Simulation summary

NaLi2NiGe3 in Cmcm was studied in r2SCAN+rVV10, where its volume of the conventional unit cell equals 523.3 Å³ and its number of formula units Z equals 4.
Within SevenNet-l3i5 (machine-learned potential), intermetallic VNi5 in F-43m, No. 216 is found to have a volume of the conventional unit cell (24 atoms) of 272.6 Å³.
silver copper selenide (AgCu3Se3) in R-3, No. 148 was studied in r2SCAN meta-GGA, where its volume of the conventional unit cell (hexagonal axes) equals 800.9 Å³ and its number of atoms in the cell equals 42.
AlBNP in P3m1, No. 156 was studied in PET-MAD-S 1.6 (machine-learned potential), where its volume of the conventional unit cell (4 atoms) equals 45.97 Å³.
BeZnSi2As4 in C2 was studied in DFT (PBEsol), where its volume of the conventional unit cell (Z = 6) equals 964.5 Å³ and its volume per atom equals 20.09 Å³.
Within r2SCAN meta-GGA, GaB2P3 in P3m1, No. 156 is found to have a volume of the conventional unit cell (Z = 1) of 85.88 Å³ and a volume per atom of 14.31 Å³.
Within SevenNet-l3i5 (machine-learned potential), InGa2Al3P6 in Cm is found to have a volume of the conventional unit cell (24 atoms) of 519.6 Å³.
Within PET-OMAD-S (machine-learned potential), lanthanum gold germanide (LaAuGe) in P63mc, No. 186 is found to have a volume of the conventional unit cell (6 atoms) of 138.3 Å³.
Within r2SCAN+rVV10, cesium thallium selenide (CsTlSe) in P4/nmm, No. 129 is found to have a volume of the conventional unit cell (6 atoms) of 225.0 Å³.
cesium lutetium cadmium telluride (CsLuCd3Te5) in R3m, No. 160 was studied in r2SCAN meta-GGA, where its volume of the conventional unit cell (hexagonal axes, 30 atoms) equals 1106 Å³.
MgHg3Ge2Se8 in C2 was studied in DFT (PBE), where its volume of the conventional unit cell (28 atoms) equals 781.9 Å³.
tantalum mononitride in P63/mmc, No. 194 was studied in PET-OMat-S (machine-learned potential), where its volume of the conventional unit cell (4 atoms) equals 43.00 Å³ and its volume per atom equals 10.75 Å³.
Within r2SCAN+rVV10, cesium rubidium aluminum bromide (CsRbAl2Br8) in R-3, No. 148 is found to have a volume of the conventional unit cell (hexagonal axes, 36 atoms) of 1296 Å³ and a volume per atom of 36.01 Å³.
Within HSE06 hybrid DFT, intermetallic Ti2Co3Ir2Pt in C2/m, No. 12 is found to have a volume of the conventional unit cell of 206.7 Å³, a number of atoms in the cell of 16 and a volume per atom of 12.92 Å³.
L11 PdPt was studied in r2SCAN meta-GGA, where its volume of the conventional unit cell (hexagonal axes) equals 90.34 Å³, its number of formula units Z equals 3 and its volume per atom equals 15.06 Å³.
antifluorite Rb2S in Fm-3m was studied in CHGNet 0.3.0 (machine-learned potential), where its volume of the conventional unit cell equals 477.8 Å³ and its number of atoms in the cell equals 12.
Within DFT (PBEsol), indium aluminum arsenide (InAl2As3) in I-4m2, No. 119 is found to have a volume of the conventional unit cell of 294.6 Å³ and a number of formula units Z of 2.
intermetallic Sc2Pd3Pt in R-3m, No. 166 was studied in DFT (PBEsol), where its volume of the conventional unit cell (hexagonal axes, 18 atoms) equals 303.2 Å³.
Within r2SCAN meta-GGA, SmEr9Bi2Pt2Sn7Ge3O42 in P-3m1, No. 164 is found to have a volume of the conventional unit cell (Z = 1) of 805.9 Å³.
rutile-type silicon dioxide was studied in DFT (PBE), where its volume of the conventional unit cell (6 atoms) equals 48.27 Å³.
Within DFT (PBE), Li3GeBO5 in P21, No. 4 is found to have a volume of the conventional unit cell (Z = 2) of 185.2 Å³ and a volume per atom of 9.260 Å³.
intermetallic Al3In in Pm-3m, No. 221 was studied in DFT (PBEsol), where its volume of the conventional unit cell equals 74.57 Å³ and its number of atoms in the cell equals 4.
Within PBE+U, AgMnBO3 in C2/c, No. 15 is found to have a volume of the conventional unit cell of 585.1 Å³ and a number of formula units Z of 8.
Within r2SCAN+U, tin vanadium oxide (SnV6O12) in R-3, No. 148 is found to have a volume of the conventional unit cell (hexagonal axes) of 572.9 Å³ and a number of formula units Z of 3.
Ni4Cu5Al3 in P3m1 was studied in r2SCAN meta-GGA, where its volume of the conventional unit cell equals 138.6 Å³ and its number of atoms in the cell equals 12.
Within r2SCAN+rVV10, magnesium palladium arsenide (MgPd3As) in Pnma, No. 62 is found to have a volume of the conventional unit cell (20 atoms) of 322.4 Å³ and a volume per atom of 16.12 Å³.
Within r2SCAN meta-GGA, Co2O(PO4) in I41/amd, No. 141 is found to have a volume of the conventional unit cell of 343.0 Å³ and a number of formula units Z of 4.
Within MACE-MPA-0 (machine-learned potential), La5PbSiO12 in C2, No. 5 is found to have a volume of the conventional unit cell of 597.2 Å³ and a number of formula units Z of 2.
Within SevenNet-l3i5 (machine-learned potential), CeOF in P63/mmc is found to have a volume of the conventional unit cell of 82.84 Å³, a number of atoms in the cell of 6 and a volume per atom of 13.81 Å³.
Within r2SCAN meta-GGA, Hf3Al in Cmcm is found to have a volume of the conventional unit cell of 333.0 Å³, a number of atoms in the cell of 16 and a volume per atom of 20.81 Å³.
Within N12, W2BC2 in Imm2, No. 44 is found to have a volume of the conventional unit cell of 91.63 Å³ and a number of atoms in the cell of 10.
intermetallic Mn2Co5Ga3 in R-3m, No. 166 was studied in r2SCAN meta-GGA, where its volume of the conventional unit cell (hexagonal axes, Z = 6) equals 696.6 Å³.